LiZrSn in P4/nmm by the RPA on a second structure type (on r²SCAN's orbitals) => RPA-calculated relative energy E$_{rel}$ of the C1_b (half-Heusler) structure 397 meV per atom, abs(E$_{RPA}$ − E$_{RPA}$(half-Heusler)) 397 meV per atom